Calculated properties

zinc-blende gallium monoarsenide [F$\bar{4}$3m, No. 216], chromium at the gallium position (CrGa) by r²SCAN with HSE06 band edges → full width at half maximum of the emission band at 300 K for hole capture at charge -1 0.19 eV
BaBiBS4 [C2/m], S vacancy, site 4i at 0.34 0 0.95 by r²SCAN with HSE06 band edges → full width at half maximum of the emission band at 300 K for hole capture at charge -2 0.40 eV
beta-K2SO4-type dibarium silicate, aluminum at the silicon position (AlSi) by r²SCAN with HSE06 band edges (remark: further charges may be stable) → free-to-bound emission linewidth at 300 K (electron capture in charge state 0) 0.57 eV
CdZnS$_2$ [Pmc2$_1$, No. 26], antisite sulfur on the zinc sublattice (SZn) by r²SCAN with HSE06 band edges (remark: further charges may be stable) → full width at half maximum of the emission band at 300 K for hole capture at charge -2 0.37 eV
SrCaO$_2$ [I4$_1$/amd, No. 141], nitrogen at the oxygen position (NO) by r²SCAN with HSE06 band edges → full width at half maximum of the emission band at 300 K for hole capture at charge -1 0.59 eV
LiNbO3-type zinc tin trioxide [R3c, No. 161], oxygen interstitial (O$_{i}$) by r²SCAN with HSE06 band edges → free-to-bound emission linewidth at 300 K (electron capture in charge state +1) 0.67 eV
MgSb$_2$O$_4$ [P4$_2$/mbc, No. 135], tellurium at the antimony position (TeSb) by r²SCAN with HSE06 band edges → full width at half maximum of the emission band at 300 K for hole capture at charge 0 0.59 eV
calcium chromate(VI) (CaCrO$_4$) [I4$_1$/amd, No. 141], lithium at the calcium position (LiCa) by r²SCAN with HSE06 band edges (remark: further charges may be stable) → free-to-bound emission linewidth at 300 K (electron capture in charge state 0) 0.48 eV
Sc$_6$WO$_{12}$ [R$\bar{3}$, No. 148], oxygen interstitial (O$_{i}$) by r²SCAN with HSE06 band edges → free-to-bound emission linewidth at 300 K (electron capture in charge state +1) 0.64 eV
Ba$_4$AgAuO$_6$ [Cmcm, No. 63], missing oxygen atom (VO), Wyckoff site 8f, x = 0, y = 0.27, z = 0.61 by r²SCAN with HSE06 band edges (remark: further charges may be stable) → free-to-bound emission linewidth at 300 K (electron capture in charge state +1) 0.37 eV
Ba$_2$Ti$_4$O$_9$F$_2$ [C2/m, No. 12], chlorine at the oxygen position (ClO), 2a site at (0, 0, 0) by r²SCAN with HSE06 band edges (remark: further charges may be stable) → full width at half maximum of the emission band at 300 K for hole capture at charge 0 0.62 eV
perovskite calcium zirconium sulfide [Pnma, No. 62], antisite calcium on the zirconium sublattice (CaZr) by r²SCAN with HSE06 band edges (remark: further charges may be stable) → free-to-bound emission linewidth at 300 K (electron capture in charge state -1) 0.48 eV